DFT results

formula	symmetry	functional	theoretical offset of the absorption onset above the band gap [eV]	photon energy hν at the 10 per micron onset of direct absorption [eV]	α_dir(589 nm) [per μm]	ideal solar cell efficiency for a 0.5 μm thick absorber with direct absorption only [%]
CuFeCrO4	P4122	r2SCAN+U shifted to the HSE06 gap	0.03	2.32	0.00	17.0
AuTeI	P21/c	r2SCAN+rVV10 shifted to the HSE06 gap	0.07	1.65	36	30.4